Simulation summary

monoclinic Pb8Zr5Ti3O24 [No. 6], N_O / r2SCAN, against HSE06's band edges / classical capture barrier: 0.68 eV / acceptor PL peak energy: 1.66 eV